Sc4N2O3 (space group C2/m, monoclinic) by HSE06 => unit cell volume (18 atoms) 224.0 Å³
In3BN4 (space group P3m1, trigonal) by PBEsol => volume of the conventional unit cell (8 atoms) 105.2 Å³, volume per atom 13.15 Å³
SrRuB (strontium ruthenium boride) (space group P4/nmm, tetragonal) by r²SCAN+rVV10 => conventional cell volume 141.2 Å³, number of atoms in the cell 6
Tl2Ag2SnTe4 (space group Fmm2) by r2SCAN => unit cell volume 1146 Å³, number of atoms in the cell 36
Ba4SbTe2Br (space group I4/mmm, tetragonal) by SevenNet-l3i5 (machine-learned potential) => cell volume (Z = 2) 692.2 Å³, volume per atom 43.26 Å³
Ba2AlGaSn2H2 (space group P3m1, trigonal) by r2SCAN => volume of the unit cell 389.6 Å³, number of atoms in the cell 16, volume per atom 24.35 Å³
La6Co2Mn (space group P-31m) by HISS => cell volume (9 atoms) 282.3 Å³, volume per atom 31.37 Å³
SnAs2S2Te2 (space group I-4m2, tetragonal) by PET-MAD-S 1.6 (machine-learned potential) => volume of the unit cell (Z = 2) 354.7 Å³
V2Mn21C6 (vanadium manganese carbide) (space group P1, triclinic) by r2SCAN => unit cell volume (29 atoms) 307.4 Å³, volume per atom 10.60 Å³
Co3H3Te2O12 (space group P1, triclinic) by r²SCAN+rVV10 => unit cell volume 188.6 Å³, number of atoms in the cell 20
CaFe2Ni3 intermetallic (space group P6/mmm, hexagonal) by PBEsol => unit cell volume 82.14 Å³, number of atoms in the cell 6, volume per atom 13.69 Å³
PbZrS2 (lead zirconium sulfide) (space group P63/mmc, hexagonal) by PBEsol => unit cell volume 191.2 Å³, number of atoms in the cell 8
Ge5Si3 (space group P-43m, cubic) by r2SCAN => conventional cell volume 173.4 Å³, number of formula units Z 1, volume per atom 21.67 Å³
BaMg3 intermetallic (space group Fm-3m, cubic) by PET-MAD-S 1.6 (machine-learned potential) => unit cell volume (16 atoms) 496.6 Å³
Ca2Pd3O8 (space group C2/m) by r2SCAN => volume of the unit cell (Z = 2) 331.0 Å³
NbGa (space group Pnma) by PBEsol => unit-cell volume 129.9 Å³, number of formula units Z 4, volume per atom 16.24 Å³
ZrSn2Se6 (space group C2/m) by r²SCAN+D3(BJ) => volume of the conventional unit cell (Z = 2) 473.9 Å³
ZrZnCuIn (space group F-43m) by r2SCAN => unit-cell volume (Z = 4) 272.9 Å³, volume per atom 17.05 Å³
CsRbSn2As2 (cesium rubidium tin arsenide) (space group P3m1, trigonal) by r²SCAN+rVV10 => cell volume V 204.7 Å³, number of formula units Z 1
Mo2Sb3 (molybdenum antimonide) (space group R-3c, rhombohedral) by PET-OMat-S (machine-learned potential) => cell volume (hexagonal axes, Z = 6) 690.7 Å³
NaSr2IO6 (space group P21/c, monoclinic) by r2SCAN => unit-cell volume 272.0 Å³, number of formula units Z 2, volume per atom 13.60 Å³
HgCd2SnS4 (mercury cadmium tin sulfide) (space group Cmmm, orthorhombic) by PBEsol => volume of the unit cell 330.7 Å³, number of atoms in the cell 16, volume per atom 20.67 Å³
Sr2ZnP2 (strontium zinc phosphide) (space group Pmmn, orthorhombic) by r²SCAN+rVV10 => volume of the unit cell (Z = 2) 249.4 Å³
LiPt6Cd (space group P4/mmm) by r2SCAN => cell volume (8 atoms) 121.3 Å³, volume per atom 15.16 Å³